Calculated properties

r2SCAN + SOC run on Zn2SnGeN4 (I-4) (remark: The undoped crystal's own electrons and holes change the coefficient by 10 μV/K or more up to 10¹⁸ per cm³ at 900 K, and the second set's often at heavier doping and lower temperature too. Those values hang on the gap, and on giving electrons and holes the same relaxation time. r2SCAN usually makes a gap too narrow. HSE06 gives these bands a gap of 2.03 eV) finished: n_i(900 K) = 4.7e+16 cm⁻³
r2SCAN + SOC run on pyrite-type PtP2 (Pa-3) finished: n_i(600 K) = 4.1e+14 cm⁻³, n_i(900 K) = 7.3e+16 cm⁻³
r2SCAN + SOC run on GaGeAsS (P3m1) (remark: The undoped crystal's own electrons and holes change the coefficient by 10 μV/K or more up to 10¹⁸ per cm³ at 900 K, and the second set's often at heavier doping and lower temperature too. Those values hang on the gap, and on giving electrons and holes the same relaxation time. r2SCAN usually makes a gap too narrow. HSE06 gives these bands a gap of 1.50 eV) finished: n_i(600 K) = 1e+15 cm⁻³, n_i(900 K) = 8.6e+16 cm⁻³
HSE06 + SOC run on CuPtAsS₂ (Cmc2₁) finished: n_i(300 K) = 2.7e+15 cm⁻³, n_i(600 K) = 5.9e+17 cm⁻³, n_i(900 K) = 5.7e+18 cm⁻³
HSE06 + SOC run on Ba2YGeS5 (Cmc21) finished: n_i(300 K) = 2e+21 cm⁻³, n_i(600 K) = 2e+21 cm⁻³, n_i(900 K) = 2.1e+21 cm⁻³
r2SCAN + SOC run on PbSb₂Te₄ (R3̄m) (remark: The undoped crystal's own electrons and holes change the coefficient by 10 μV/K or more up to 10¹⁸ per cm³ at 300 K, up to 10¹⁹ at 600 K and up to 10²⁰ at 900 K, and the second set's often at heavier doping and lower temperature too. Those values hang on the gap, and on giving electrons and holes the same relaxation time. r2SCAN usually makes a gap too narrow. HSE06 gives these bands a gap of 0.12 eV) finished: n_i(300 K) = 3.6e+17 cm⁻³, n_i(600 K) = 4e+18 cm⁻³, n_i(900 K) = 1.6e+19 cm⁻³
r2SCAN + SOC run on Ba3Sb2P (P-62m) (remark: The undoped crystal's own electrons and holes change the coefficient by 10 μV/K or more up to 10¹⁹ per cm³ at 600 K and up to 10²⁰ at 900 K, and the second set's often at heavier doping and lower temperature too. Those values, of which some even have their sign reversed, hang on the gap, and on giving electrons and holes the same relaxation time. r2SCAN usually makes a gap too narrow. HSE06 gives these bands a gap of 0.62 eV) finished: n_i(300 K) = 7e+15 cm⁻³, n_i(600 K) = 1.1e+18 cm⁻³, n_i(900 K) = 9.1e+18 cm⁻³
r2SCAN + SOC run on praseodymium pentaphosphide (PrP₅) (P2₁/m) (remark: The undoped crystal's own electrons and holes change the coefficient by 10 μV/K or more up to 10¹⁸ per cm³ at 300 K, up to 10²⁰ at 600 K and up to 10²⁰ at 900 K, and the second set's often at heavier doping and lower temperature too. Those values, of which some even have their sign reversed, hang on the gap, and on giving electrons and holes the same relaxation time. r2SCAN usually makes a gap too narrow. In the DFT code and without spin-orbit coupling, HSE06 gives these bands a gap of 0.53 eV) finished: n_i(300 K) = 8.7e+17 cm⁻³, n_i(600 K) = 1e+19 cm⁻³, n_i(900 K) = 3.1e+19 cm⁻³
HSE06 + SOC run on Ag₂CdSiTeS₃ (Cm) finished: n_i(900 K) = 4.4e+15 cm⁻³
HSE06 + SOC run on defect chalcopyrite mercury indium selenide finished: n_i(900 K) = 5.4e+15 cm⁻³
r2SCAN + SOC run on RhSbO4 (I41md) (remark: The undoped crystal's own electrons and holes change the coefficient by 10 μV/K or more up to 10¹⁸ per cm³ at 600 K and up to 10²⁰ at 900 K, and the second set's often at heavier doping and lower temperature too. Those values, of which some even have their sign reversed, hang on the gap, and on giving electrons and holes the same relaxation time. r2SCAN usually makes a gap too narrow. HSE06 gives these bands a gap of 1.98 eV) finished: n_i(600 K) = 1.5e+17 cm⁻³, n_i(900 K) = 3.2e+18 cm⁻³
HSE06 + SOC run on Ag₂CdSnTe₂Se₂ (Fmm2) finished: n_i(300 K) = 2.3e+15 cm⁻³, n_i(600 K) = 2.6e+17 cm⁻³, n_i(900 K) = 1.9e+18 cm⁻³